Computed values

Task: estimate the DFT (r2SCAN) result for La3Pd4As4 [Immm, orthorhombic].
Answer: E above hull 35 meV per atom, cohesive energy 4.80 eV/atom, DOS at E_F 0.35 per eV per atom, unrenormalised electronic heat capacity coefficient 9.2 mJ/(mol K²) and density ρ 8.11 g cm⁻³

Task: estimate the DFT (r2SCAN) result for YbBe2AsP [P3m1, trigonal].
Answer: E above hull 5 meV per atom, cohesive energy 4.00 eV/atom, DOS at E_F 0.24 per eV per atom, unrenormalised electronic heat capacity coefficient 2.85 mJ/(mol K²), density ρ 6.04 g cm⁻³ and formation energy E_f calculated with spin–orbit coupling (SOC) -0.821 eV/atom

Q: What does DFT (r2SCAN) give for ZnCo2Te4 [Fd-3m]?
A: The E above hull is 71 meV per atom, the cohesive energy is 3.06 eV/atom, the DOS at E_F is 0.26 per eV per atom, the unrenormalised electronic heat capacity coefficient is 4.27 mJ/(mol K²), the density ρ is 7.11 g cm⁻³ and the formation energy E_f calculated with spin–orbit coupling (SOC) is -0.193 eV/atom.

Task: estimate the r²SCAN+rVV10 result for Bi2Sb3 [Cm, monoclinic].
Answer: cohesive energy 2.70 eV/atom, DOS at E_F 0.03 per eV per atom, unrenormalised electronic heat capacity coefficient 0.35 mJ/(mol K²) and density ρ 7.95 g cm⁻³

Q: What does DFT (r2SCAN) give for BaSn3 [R-3m, rhombohedral]?
A: The E above hull is 68 meV per atom, the cohesive energy is 3.41 eV/atom, the DOS at E_F is 0.50 per eV per atom, the unrenormalised electronic heat capacity coefficient is 4.68 mJ/(mol K²), the density ρ is 6.35 g cm⁻³ and the formation energy E_f calculated with spin–orbit coupling (SOC) is -0.455 eV/atom.
Measurements on BaSn3 (P63/mmc) find a formation enthalpy of -46.5 kcal/mol (298 K).

Q: What does DFT (r2SCAN) give for SrAu2Sn2 [I4/mmm, tetragonal]?
A: The E above hull is 48 meV per atom, the cohesive energy is 3.57 eV/atom, the DOS at E_F is 0.39 per eV per atom, the unrenormalised electronic heat capacity coefficient is 4.65 mJ/(mol K²), the density ρ is 9.41 g cm⁻³ and the formation energy E_f calculated with spin–orbit coupling (SOC) is -0.546 eV/atom.

Q: What does DFT (r2SCAN) give for Y2CoInC [P4/mmm, tetragonal]?
A: The E above hull is 89 meV per atom, the cohesive energy is 5.02 eV/atom, the DOS at E_F is 0.51 per eV per atom, the unrenormalised electronic heat capacity coefficient is 6.05 mJ/(mol K²) and the density ρ is 6.21 g cm⁻³.

Task: estimate the PBEsol+DMFT result for VNi5 [C2/m, monoclinic].
Answer: γ_el 17.520 mJ/(mol K²)

Task: estimate the DFT (r2SCAN) result for NiIr4CuGa2 [P4/mmm, tetragonal].
Answer: E above hull 46 meV per atom, cohesive energy 5.54 eV/atom, DOS at E_F 0.46 per eV per atom, unrenormalised electronic heat capacity coefficient 8.64 mJ/(mol K²), density ρ 16.13 g cm⁻³ and formation energy E_f calculated with spin–orbit coupling (SOC) -0.180 eV/atom

Task: estimate the r²SCAN+rVV10 result for NiMn2Te6 [P-31m, trigonal].
Answer: E above hull 36 meV per atom, cohesive energy 3.30 eV/atom, DOS at E_F 0.39 per eV per atom, unrenormalised electronic heat capacity coefficient 8.28 mJ/(mol K²), density ρ 6.81 g cm⁻³ and formation energy E_f calculated with spin–orbit coupling (SOC) -0.321 eV/atom

Q: What does r²SCAN, harmonic give for YBiHf2O8 [P-1, triclinic]?
A: The ratio of upper to lower edge energy of the lowest-energy phonon gap with the r2SCAN meta-GGA (taken as 1 if gapless) is 1.01, the zero-point vibrational energy (ZPVE) from the r2SCAN meta-GGA is 63.5 meV per atom and the DFT (r2SCAN) vibrational entropy at T = 298 K is 247 J/(mol K).

Q: What does DFT (r2SCAN) give for corundum-type Tm2S3?
A: The heat capacity C_v at 50 K is 35.5 J/(mol K), the heat capacity C_v at 100 K is 73.5 J/(mol K), the heat capacity C_v at 200 K is 106.0 J/(mol K), the heat capacity C_v at 298 K is 115.5 J/(mol K), the heat capacity C_v at 600 K is 122.5 J/(mol K) and the heat capacity C_v at 1000 K is 124.0 J/(mol K).

Q: What does DFT (r2SCAN) give for Ca2Ag3Zn [Cm, monoclinic]?
A: The E above hull is 0.0 meV per atom, the cohesive energy is 2.67 eV/atom, the DOS at E_F is 0.44 per eV per atom, the unrenormalised electronic heat capacity coefficient is 6.24 mJ/(mol K²) and the density ρ is 5.79 g cm⁻³.

Q: What does DFT (r2SCAN) give for SrPtO3 [Cmcm, orthorhombic]?
A: The heat capacity C_v at 50 K is 15.0 J/(mol K), the heat capacity C_v at 100 K is 40.0 J/(mol K), the heat capacity C_v at 200 K is 76.5 J/(mol K), the heat capacity C_v at 298 K is 96.5 J/(mol K), the heat capacity C_v at 600 K is 116.5 J/(mol K) and the heat capacity C_v at 1000 K is 121.5 J/(mol K).

Q: What does DFT (r2SCAN) give for NiPt5 [Cmmm, orthorhombic]?
A: The E above hull is 0.0 meV per atom, the cohesive energy is 5.58 eV/atom, the DOS at E_F is 1.03 per eV per atom, the unrenormalised electronic heat capacity coefficient is 14.58 mJ/(mol K²), the density ρ is 19.46 g cm⁻³ and the formation energy E_f calculated with spin–orbit coupling (SOC) is -0.055 eV/atom.

Task: estimate the PBEsol+DMFT result for Mn8Co [I4/mmm, tetragonal] (remark: not the ground state).
Answer: γ_el 63.639 mJ/(mol K²)

Q: What does DFT (r2SCAN) give for La2MgIr3P4 [P-4m2, tetragonal]?
A: The E above hull is 50 meV per atom, the cohesive energy is 5.56 eV/atom, the DOS at E_F is 0.33 per eV per atom, the unrenormalised electronic heat capacity coefficient is 7.8 mJ/(mol K²), the density ρ is 9.39 g cm⁻³ and the formation energy E_f calculated with spin–orbit coupling (SOC) is -1.108 eV/atom.

Q: What does PBEsol+DMFT give for VPSe [Immm, orthorhombic] (under biaxial strain of +2.25% in the (001) plane, other dimensions fixed)?
A: The γ_el is 14.682 mJ/(mol K²).

Q: What does PBEsol+DMFT give for AlNiP [P-6m2, hexagonal]?
A: The γ_el is 2.730 mJ/(mol K²).

Q: What does DFT (r2SCAN) give for Ti16C5N3 [Cm, monoclinic]?
A: The E above hull is 34 meV per atom, the cohesive energy is 6.29 eV/atom, the DOS at E_F is 0.63 per eV per atom, the unrenormalised electronic heat capacity coefficient is 35.8 mJ/(mol K²) and the density ρ is 4.67 g cm⁻³.

Q: What does DFT (r2SCAN) give for HfV4S8 [P6_3/mmc, hexagonal]?
A: The heat capacity C_v at 50 K is 39 J/(mol K), the heat capacity C_v at 100 K is 125 J/(mol K), the heat capacity C_v at 200 K is 238 J/(mol K), the heat capacity C_v at 298 K is 280 J/(mol K), the heat capacity C_v at 600 K is 312 J/(mol K) and the heat capacity C_v at 1000 K is 320 J/(mol K).

Task: estimate the DFT (r2SCAN) result for Pt6Cu2B [Fm-3m, cubic].
Answer: E above hull 41 meV per atom, cohesive energy 5.50 eV/atom, DOS at E_F 0.78 per eV per atom, unrenormalised electronic heat capacity coefficient 16.65 mJ/(mol K²), density ρ 17.17 g cm⁻³ and formation energy E_f calculated with spin–orbit coupling (SOC) -0.129 eV/atom

Task: estimate the DFT (r2SCAN) result for Ru6Al5Ge [Cmmm].
Answer: E above hull 0.0 meV per atom, cohesive energy 5.63 eV/atom, DOS at E_F 0.70 per eV per atom, unrenormalised electronic heat capacity coefficient 19.8 mJ/(mol K²) and density ρ 8.49 g cm⁻³

Task: estimate the DFT (r2SCAN) result for CaPt5As [P4/mmm, tetragonal].
Answer: E above hull 76 meV per atom, cohesive energy 5.31 eV/atom, DOS at E_F 0.32 per eV per atom, unrenormalised electronic heat capacity coefficient 5.25 mJ/(mol K²), density ρ 15.41 g cm⁻³ and formation energy E_f calculated with spin–orbit coupling (SOC) -0.496 eV/atom